First-principles data

Task: estimate the DFT (r2SCAN) result for tetragonal TaPt₉Sn₂ (P4/mmm).
Answer: optical reflectivity R at 450 nm 59 %, optical reflectivity R at 550 nm 60 %, optical reflectivity R at 633 nm 57 % and optical reflectivity R at 650 nm 57 %

Task: estimate the DFT (r2SCAN) result for hexagonal YTa₂B₆ (P6/mmm).
Answer: optical reflectivity R at 450 nm 46 %, optical reflectivity R at 550 nm 47 %, optical reflectivity R at 633 nm 50 % and optical reflectivity R at 650 nm 51 %

Q: What does DFT (r2SCAN) give for CaPd2Sb2 (I4/mmm)?
A: The optical reflectivity R at 450 nm is 47 %, the optical reflectivity R at 550 nm is 44 %, the optical reflectivity R at 633 nm is 47 % and the optical reflectivity R at 650 nm is 47 %.

Q: What does DFT (r2SCAN) give for monoclinic Ba₄RhAg₂ (C2/m)?
A: The optical reflectivity R at 450 nm is 50 %, the optical reflectivity R at 550 nm is 48 %, the optical reflectivity R at 633 nm is 48 % and the optical reflectivity R at 650 nm is 48 %.

Task: estimate the r2SCAN+rVV10 result for Cs2HgF (C2/m).
Answer: optical reflectivity R at 450 nm 11 %, optical reflectivity R at 550 nm 10 %, optical reflectivity R at 633 nm 26 % and optical reflectivity R at 650 nm 28 %

Q: What does DFT (r2SCAN) give for hexagonal Y₃Mg₃Pt₂Al (P6̄2m)?
A: The optical reflectivity R at 450 nm is 56 %, the optical reflectivity R at 550 nm is 62 %, the optical reflectivity R at 633 nm is 61 % and the optical reflectivity R at 650 nm is 61 %.

Q: What does DFT (r2SCAN) give for monoclinic Ta₅Ru (C2/m)?
A: The optical reflectivity R at 450 nm is 59 %, the optical reflectivity R at 550 nm is 59 %, the optical reflectivity R at 633 nm is 60 % and the optical reflectivity R at 650 nm is 60 %.

Q: What does DFT (r2SCAN) give for tetragonal Ni₄RhZn₅ (P4/mmm)?
A: The optical reflectivity R at 450 nm is 47 %, the optical reflectivity R at 550 nm is 56 %, the optical reflectivity R at 633 nm is 60 % and the optical reflectivity R at 650 nm is 61 %.

Q: What does DFT (r2SCAN) give for tetragonal LaZn₃Ga₄ (P4/mmm)?
A: The optical reflectivity R at 450 nm is 65 %, the optical reflectivity R at 550 nm is 62 %, the optical reflectivity R at 633 nm is 61 % and the optical reflectivity R at 650 nm is 61 %.

Q: What does DFT (r2SCAN) give for tetragonal Pd₁₅CuIn₄ (P4/mmm)?
A: The optical reflectivity R at 450 nm is 57 %, the optical reflectivity R at 550 nm is 65 %, the optical reflectivity R at 633 nm is 61 % and the optical reflectivity R at 650 nm is 61 %.

Q: What does DFT (r2SCAN) give for La3Ni4Ga4 (I-43m)?
A: The optical reflectivity R at 450 nm is 50 %, the optical reflectivity R at 550 nm is 56 %, the optical reflectivity R at 633 nm is 56 % and the optical reflectivity R at 650 nm is 56 %.

Q: What does DFT (r2SCAN) give for orthorhombic Y₄GaCBi (Cmcm)?
A: The optical reflectivity R at 450 nm is 40 %, the optical reflectivity R at 550 nm is 40 %, the optical reflectivity R at 633 nm is 45 % and the optical reflectivity R at 650 nm is 45 %.

Q: What does DFT (r2SCAN) give for tetragonal La₄AuZn₃ (P4/mmm)?
A: The optical reflectivity R at 450 nm is 62 %, the optical reflectivity R at 550 nm is 62 %, the optical reflectivity R at 633 nm is 60 % and the optical reflectivity R at 650 nm is 60 %.

Task: estimate the DFT (r2SCAN) result for orthorhombic Ba₂NiAu (Amm2).
Answer: optical reflectivity R at 450 nm 57 %, optical reflectivity R at 550 nm 54 %, optical reflectivity R at 633 nm 50 % and optical reflectivity R at 650 nm 50 %

Task: estimate the DFT (r2SCAN) result for La5PdZn4 (P4/mmm).
Answer: optical reflectivity R at 450 nm 59 %, optical reflectivity R at 550 nm 58 %, optical reflectivity R at 633 nm 57 % and optical reflectivity R at 650 nm 57 %

Task: estimate the DFT (r2SCAN) result for HfZrMnRh (P4mm).
Answer: optical reflectivity R at 450 nm 55 %, optical reflectivity R at 550 nm 50 %, optical reflectivity R at 633 nm 51 % and optical reflectivity R at 650 nm 52 %

Task: estimate the DFT (r2SCAN) result for La2Rh3AuAs4 (P-4m2).
Answer: optical reflectivity R at 450 nm 42 %, optical reflectivity R at 550 nm 42 %, optical reflectivity R at 633 nm 42 % and optical reflectivity R at 650 nm 43 %

Task: estimate the DFT (r2SCAN) result for orthorhombic Fe₂Si (Cmcm).
Answer: optical reflectivity R at 450 nm 47 %, optical reflectivity R at 550 nm 49 %, optical reflectivity R at 633 nm 52 % and optical reflectivity R at 650 nm 52 %

Q: What does DFT (r2SCAN) give for MgRuRhGe (F-43m)?
A: The optical reflectivity R at 450 nm is 48 %, the optical reflectivity R at 550 nm is 47 %, the optical reflectivity R at 633 nm is 44 % and the optical reflectivity R at 650 nm is 43 %.

Task: estimate the DFT (r2SCAN) result for tetragonal YRuSb₂ (P4/nmm).
Answer: optical reflectivity R at 450 nm 48 %, optical reflectivity R at 550 nm 52 %, optical reflectivity R at 633 nm 56 % and optical reflectivity R at 650 nm 57 %

Task: estimate the DFT (r2SCAN) result for orthorhombic LaAuZn₂Al (Imm2).
Answer: optical reflectivity R at 450 nm 50 %, optical reflectivity R at 550 nm 53 %, optical reflectivity R at 633 nm 57 % and optical reflectivity R at 650 nm 57 %

Task: estimate the DFT (r2SCAN) result for BaYRh4 (F-43m).
Answer: optical reflectivity R at 450 nm 50 %, optical reflectivity R at 550 nm 55 %, optical reflectivity R at 633 nm 68 % and optical reflectivity R at 650 nm 68 %

Task: estimate the DFT (r2SCAN) result for tetragonal Mn₂Co₂NiRhAl₂ (P4̄m2).
Answer: optical reflectivity R at 450 nm 46 %, optical reflectivity R at 550 nm 52 %, optical reflectivity R at 633 nm 50 % and optical reflectivity R at 650 nm 50 %

Task: estimate the DFT (r2SCAN) result for monoclinic Au₃Zn₂Al₂ (C2/m).
Answer: optical reflectivity R at 450 nm 63 %, optical reflectivity R at 550 nm 62 %, optical reflectivity R at 633 nm 66 % and optical reflectivity R at 650 nm 67 %

Task: estimate the DFT (r2SCAN) result for monoclinic Mg₃Ag₆In₂ (C2/m).
Answer: optical reflectivity R at 450 nm 73 %, optical reflectivity R at 550 nm 70 %, optical reflectivity R at 633 nm 66 % and optical reflectivity R at 650 nm 64 %

Q: What does DFT (r2SCAN) give for hexagonal Zr₃RhIr₂Zn₃ (P6̄2m)?
A: The optical reflectivity R at 450 nm is 54 %, the optical reflectivity R at 550 nm is 47 %, the optical reflectivity R at 633 nm is 46 % and the optical reflectivity R at 650 nm is 46 %.

Task: estimate the r2SCAN+rVV10 result for monoclinic Sn₄As₃Se (C2/m).
Answer: optical reflectivity R at 450 nm 69 %, optical reflectivity R at 550 nm 72 %, optical reflectivity R at 633 nm 65 % and optical reflectivity R at 650 nm 63 %

Task: estimate the DFT (r2SCAN) result for orthorhombic HfTiNb₁₄ (Cmmm).
Answer: optical reflectivity R at 450 nm 53 %, optical reflectivity R at 550 nm 52 %, optical reflectivity R at 633 nm 57 % and optical reflectivity R at 650 nm 59 %

Task: estimate the DFT (r2SCAN) result for tetragonal ZrPt₅P (P4/mmm).
Answer: optical reflectivity R at 450 nm 57 %, optical reflectivity R at 550 nm 54 %, optical reflectivity R at 633 nm 55 % and optical reflectivity R at 650 nm 55 %

Task: estimate the DFT (r2SCAN) result for Mn2Pd4GaSn (R-3m).
Answer: optical reflectivity R at 450 nm 37 %, optical reflectivity R at 550 nm 42 %, optical reflectivity R at 633 nm 54 % and optical reflectivity R at 650 nm 57 %